1. Ag3 Al6 Zn1 (P3̄m1): r²SCAN energy above the ground-state hull 39 meV atom⁻¹, crystal binding energy relative to isolated atoms 3.15 eV/atom, electronic DOS g(EF) 0.27 per eV per atom, Sommerfeld parameter γ from the bare DOS at EF 6.3 mJ/(mol K²), density 5.65 g/cc
2. Al2 Ca3 Pd6 (Im3̄m): r²SCAN energy above the ground-state hull 11 meV atom⁻¹, crystal binding energy relative to isolated atoms 4.26 eV/atom, electronic DOS g(EF) 0.39 per eV per atom, Sommerfeld parameter γ from the bare DOS at EF 10.1 mJ/(mol K²), density 6.28 g/cc
3. Sc4Au3Zn (R-3m): r²SCAN energy above the ground-state hull 2 meV atom⁻¹, crystal binding energy relative to isolated atoms 4.24 eV/atom, electronic DOS g(EF) 0.64 per eV per atom, Sommerfeld parameter γ from the bare DOS at EF 12.08 mJ/(mol K²), density 9.03 g/cc, ΔHf (incl. SOC) -0.782 eV/atom
4. Cl6 Cs3 In2 (I4/mmm): r2SCAN+rVV10 energy above the ground-state hull 64 meV atom⁻¹, crystal binding energy relative to isolated atoms 3.23 eV/atom, electronic DOS g(EF) 0.10 per eV per atom, Sommerfeld parameter γ from the bare DOS at EF 2.6 mJ/(mol K²), density 3.81 g/cc
5. ordered Hf₂In₂.₅Al₀.₅ (P4/m): r²SCAN energy above the ground-state hull 30 meV atom⁻¹, crystal binding energy relative to isolated atoms 4.37 eV/atom, electronic DOS g(EF) 0.47 per eV per atom, Sommerfeld parameter γ from the bare DOS at EF 5.50 mJ/(mol K²), density 10.42 g/cc, ΔHf (incl. SOC) -0.271 eV/atom
6. MgZnGa3 (P21/m): r²SCAN energy above the ground-state hull 87 meV atom⁻¹, crystal binding energy relative to isolated atoms 2.35 eV/atom, electronic DOS g(EF) 0.35 per eV per atom, Sommerfeld parameter γ from the bare DOS at EF 4.10 mJ/(mol K²), density 5.57 g/cc
7. Bi1 Ca2 Ga1 Sb1 (Pmmn): r2SCAN+rVV10 energy above the ground-state hull 99 meV atom⁻¹, crystal binding energy relative to isolated atoms 3.32 eV/atom, electronic DOS g(EF) 0.28 per eV per atom, Sommerfeld parameter γ from the bare DOS at EF 3.35 mJ/(mol K²), density 5.61 g/cc, ΔHf (incl. SOC) -0.748 eV/atom
8. B2 Cr1 Ir5 Sc2 (P4/mbm): r²SCAN energy above the ground-state hull 0.0 meV atom⁻¹, crystal binding energy relative to isolated atoms 6.75 eV/atom, electronic DOS g(EF) 0.18 per eV per atom, Sommerfeld parameter γ from the bare DOS at EF 4.2 mJ/(mol K²), density 13.94 g/cc, ΔHf (incl. SOC) -0.776 eV/atom
9. Y2Ir3Pd2B4 (Fmmm): r²SCAN energy above the ground-state hull 81 meV atom⁻¹, crystal binding energy relative to isolated atoms 6.39 eV/atom, electronic DOS g(EF) 0.42 per eV per atom, Sommerfeld parameter γ from the bare DOS at EF 11.0 mJ/(mol K²), density 10.96 g/cc, ΔHf (incl. SOC) -0.701 eV/atom
10. As2 La4 Si1 (I4̄2d): r2SCAN+rVV10 energy above the ground-state hull 13 meV atom⁻¹, crystal binding energy relative to isolated atoms 5.28 eV/atom, electronic DOS g(EF) 1.03 per eV per atom, Sommerfeld parameter γ from the bare DOS at EF 16.94 mJ/(mol K²), density 6.22 g/cc
11. Co1 Nb2 Rh1 (P4/mmm): r²SCAN energy above the ground-state hull 70 meV atom⁻¹, crystal binding energy relative to isolated atoms 5.98 eV/atom, electronic DOS g(EF) 0.74 per eV per atom, Sommerfeld parameter γ from the bare DOS at EF 7.00 mJ/(mol K²), density 9.59 g/cc
12. ZrCu (P21/m): r²SCAN energy above the ground-state hull 30 meV atom⁻¹, crystal binding energy relative to isolated atoms 4.93 eV/atom, electronic DOS g(EF) 0.84 per eV per atom, Sommerfeld parameter γ from the bare DOS at EF 3.98 mJ/(mol K²), density 7.37 g/cc [measured: ZrCu (amorphous, metallic glass): density 7.33 g/cm³]
13. Ba4 Br2 Ge1 Se1 (P2/m): r2SCAN+rVV10 energy above the ground-state hull 11 meV atom⁻¹, crystal binding energy relative to isolated atoms 4.13 eV/atom, electronic DOS g(EF) 0.10 per eV per atom, Sommerfeld parameter γ from the bare DOS at EF 1.84 mJ/(mol K²), density 4.67 g/cc
14. Al2 Fe2 Ir1 Mn2 Ni1 (P4̄m2): r²SCAN energy above the ground-state hull 95 meV atom⁻¹, crystal binding energy relative to isolated atoms 4.70 eV/atom, electronic DOS g(EF) 0.60 per eV per atom, Sommerfeld parameter γ from the bare DOS at EF 11.36 mJ/(mol K²), density 8.71 g/cc, ΔHf (incl. SOC) -0.355 eV/atom
15. Mg15 V1 (P6̄m2): r²SCAN energy above the ground-state hull 42 meV atom⁻¹, crystal binding energy relative to isolated atoms 1.85 eV/atom, electronic DOS g(EF) 0.33 per eV per atom, Sommerfeld parameter γ from the bare DOS at EF 12.3 mJ/(mol K²), density 1.96 g/cc
16. Al1 Ge1 Te3 (Cmc2₁): r2SCAN+rVV10 energy above the ground-state hull 76 meV atom⁻¹, crystal binding energy relative to isolated atoms 3.28 eV/atom, electronic DOS g(EF) 0.47 per eV per atom, Sommerfeld parameter γ from the bare DOS at EF 5.60 mJ/(mol K²), density 5.33 g/cc, ΔHf (incl. SOC) -0.217 eV/atom